Computed values

compound, functional, unit cell volume [Å³], number of formula units Z
cubic perovskite AlYO3, GGA-PBEsol, 49.96, 1